{"formula": "zinc(II) oxide", "case": "Si_Zn-Sn_Zn associate", "xc": "PBE0", "remark": "Si_Zn–Sn_Zn(+4) may not be converged", "pair binding energy for Si_Zn (q = +2) + Sn_Zn (q = +2) -> (Si_Zn–Sn_Zn) (q = +4) (> 0 is attractive) [eV]": -1.57}
{"formula": "K2HgAcF8", "sg": "P-1", "xc": "DFT-r2SCAN", "computed minimum direct band gap [eV]": 1.16, "bandgap calculated with spin–orbit coupling (SOC) [eV]": 0.86}
{"formula": "rhombohedral AgPd2Ge4", "sg": "R-3m, no. 166", "xc": "DFT-r2SCAN", "CIELAB lightness L*": 84, "CIELAB a*": 0.00, "CIELAB yellow-blue coordinate b*": -1, "C* (CIELAB color)": 1}
{"formula": "Sn(100) on Nb2O5(100) (B-type pentoxide structure)", "xc": "r2SCAN+rVV10", "interfacial distance [Å]": 2.34}